## NbMo2Al in P4/mmm
SevenNet-0 (machine-learned potential) results
remark: doubtful: it relaxed to a cell whose proportions differ from the given one's by over 8%
bulk modulus B: 183 GPa

## CSiGe2 in P-4m2
PBEsol results
bulk modulus B: 111 GPa

## cubic PdAl in P213, No. 198
PET-OMAD-S (machine-learned potential) results
bulk modulus B: 151 GPa

## tetragonal In2AlPAs2 in I-4m2, No. 119
PBEsol results
bulk modulus B: 65 GPa

## rhombohedral Ta2VB6 in R-3m, No. 166
PET-OMAD-S (machine-learned potential) results
bulk modulus B: 253 GPa

## diamond-cubic Ge in Fd-3m
LDA results
bulk modulus B: 72 GPa
expt.: bulk modulus 77.2 GPa (diamond, 298 K)

## rhombohedral Hg2UO4 in R-3m, No. 166
r2SCAN+rVV10 results
bulk modulus B: 108 GPa

## orthorhombic NbNiB in Cmcm, No. 63
PBE results
bulk modulus B: 239 GPa